Calculated properties

Formula, Symmetry, Functional, Largest electrons' part of the Pockels coefficient [pm/V]
Ba8ZrTi7O24, "I4mm, no. 107", r2SCAN, 1.77